First-principles data

compound, symmetry, functional, result
TlCdInI6, P312, optB88-vdW, unit cell volume (Z = 1) 377.5 Å³
Ca2TiSiO6, P4/mmm, LAK, unit cell volume (10 atoms) 105.0 Å³
NaTlSSe, I212121, LDA, unit cell volume 455.1 Å³; number of formula units Z 4; volume per atom 28.44 Å³
PdFe15, Pm-3m, GGA-PBEsol, unit cell volume (16 atoms) 182.9 Å³
B5N4P, Imm2, GGA-PBEsol, unit cell volume (Z = 2) 138.1 Å³
YPt3P, P4mm, TM, unit cell volume (5 atoms) 85.26 Å³; volume per atom 17.05 Å³
SmNi3Ge3, I4/mmm, r²SCAN, unit cell volume 422.5 Å³; number of atoms in the cell 28; volume per atom 15.09 Å³
Mg6Ir2Ag, P-3m1, r²SCAN, unit cell volume 152.8 Å³; number of atoms in the cell 9; volume per atom 16.98 Å³
BaAg2VS4, I222, r²SCAN, unit cell volume (Z = 2) 378.1 Å³; volume per atom 23.63 Å³
YGaN2, Pmma, r²SCAN, unit cell volume 113.0 Å³; number of atoms in the cell 8
NbPtS2Se2, P3m1, LDA, unit cell volume (Z = 1) 113.9 Å³; volume per atom 18.99 Å³
antifluorite K2PtCl6, Fm-3m, GGA-PBE, unit cell volume 994.1 Å³; number of formula units Z 4
Nb2Pd8In, C2/m, r²SCAN, unit cell volume 348.3 Å³; number of formula units Z 2
SrAt2, P-3m1, r2SCAN+D3(BJ), unit cell volume (3 atoms) 146.4 Å³; volume per atom 48.81 Å³
Rb2LiMnH6, P-3m1, r²SCAN, unit cell volume 147.0 Å³; number of formula units Z 1
CsBSe3, P21/c, r2SCAN+rVV10, unit cell volume (Z = 4) 564.0 Å³